Calculated properties

## CdZn3Se4 [I-42m]
DFT-PBEsol results
bulk elastic modulus: 62 GPa